PtIn6Ge2O9 (space group Fm-3m) was studied in r2SCAN meta-GGA, where its electron density-of-states effective mass equals 0.28 m_0, its CB effective density of states at 300 K equals 3.7e+18 cm^-3, its energy separation between the two lowest conduction bands equals 1.46 eV, its hole effective mass m_p* equals 2.7 m_0, its density of states effective mass of holes equals 15 m_0 and its N_V (300 K) equals 1.5e+21 cm^-3. Within r2SCAN meta-GGA, a (111)-oriented surface of TiZn (space group Fd-3m, no. 227) is found to have a surface energy per unit area of 1.67 J/m^2.